Calculated properties

Compound, Space group, Functional, Result
Ba2PtSe, "R-3m, rhombohedral", GGA-PBEsol, "cell volume V (hexagonal axes, 12 atoms) 400.3 Å³"
Pd5Ge, C2/m, PET-OMat-S (machine-learned potential), cell volume V (Z = 2) 183.6 Å³
TaNbCo2Si2, P-4m2, PET-OMat-S (machine-learned potential), cell volume V 89.55 Å³; number of formula units Z 1; volume per atom 14.93 Å³
Fe2Ge3O8, "C2/m, monoclinic", r²SCAN+U, cell volume V (26 atoms) 275.9 Å³